compound & symmetry & method & remark & result \\
\hline
Cd3Zn3Te2S2Se2 & Cm, monoclinic & PBEsol & - & cell volume (Z = 2) 618.5 Å³ \\
BaSrSb4O12 & P2/m, monoclinic & PBE & - & cell volume 284.0 Å³; number of formula units Z 1; volume per atom 15.78 Å³ \\
TiNb2Rh & P4mm & r2SCAN & - & cell volume 65.88 Å³; number of atoms in the cell 4 \\
CdSe2 & Pbca, orthorhombic & r2SCANh & - & cell volume (36 atoms) 905.4 Å³ \\
FeAlO3 & R-3, rhombohedral & SevenNet-l3i5 (machine-learned potential) & - & cell volume (hexagonal axes) 289.2 Å³; number of atoms in the cell 30 \\
MnFe2Ga3 & Cmmm, orthorhombic & r2SCAN+rVV10 & - & cell volume (Z = 2) 156.9 Å³ \\
NaSrHgBi & F-43m, cubic & vdW-DF2 & - & cell volume (16 atoms) 538.0 Å³ \\
ordered InP0.25Sb0.75 & I-42m, tetragonal & AM05 & - & cell volume 524.4 Å³; number of atoms in the cell 16 \\
1:2 ordered perovskite barium magnesium tantalate & - & r2SCAN & - & cell volume 205.5 Å³; number of atoms in the cell 15 \\
Zr2Hf2CoIrSi4 & C222 & r2SCAN & - & cell volume 338.4 Å³; number of atoms in the cell 20 \\
LaTi2AlC & P4/mmm, tetragonal & PET-MAD-S 1.6 (machine-learned potential) & - & cell volume 95.32 Å³; number of formula units Z 1; volume per atom 19.06 Å³ \\
BaSrZr2O6 & P4/mmm & PBEsol & - & cell volume 143.7 Å³; number of formula units Z 1 \\
PbNiIn2O6 & R3, rhombohedral & r2SCAN+U & - & cell volume (hexagonal axes) 372.3 Å³; number of atoms in the cell 30 \\
cubic barium disilicide & - & r2SCAN & - & cell volume (Z = 4) 305.5 Å³ \\
NaSn30MoSe32 & Cm, monoclinic & r2SCAN+rVV10 & - & cell volume 3436 Å³; number of formula units Z 2; volume per atom 26.84 Å³ \\
ordered PtS0.5Se1.5 & P-1, triclinic & PBE+D3(BJ) & - & cell volume 230.6 Å³; number of atoms in the cell 12; volume per atom 19.22 Å³ \\
B2 HfRu & - & WC & - & cell volume (2 atoms) 33.21 Å³; volume per atom 16.60 Å³ \\
spinel magnesium cobaltite & - & r2SCAN+U & - & cell volume (56 atoms) 529.2 Å³; volume per atom 9.450 Å³ \\
Fe2WMoS8 & Imm2, orthorhombic & r2SCAN+D3(BJ) & doubtful & cell volume 414.5 Å³; number of formula units Z 2; volume per atom 17.27 Å³ \\
galena (PbS) & Fm-3m & PBEsol & - & cell volume (8 atoms) 205.6 Å³ \\
PdCu3Zn & C2/m, monoclinic & r2SCAN & - & cell volume 251.8 Å³; number of atoms in the cell 20; volume per atom 12.59 Å³ \\
In2GaAs3 & I-4m2 & PBEsol & - & cell volume 316.1 Å³; number of formula units Z 2 \\
AgBeAlO3 & R3m, rhombohedral & r2SCAN & - & cell volume (hexagonal axes, 18 atoms) 172.1 Å³ \\
InAlTe3 & Cmc21 & r2SCAN+D3(BJ) & - & cell volume (20 atoms) 648.6 Å³ \\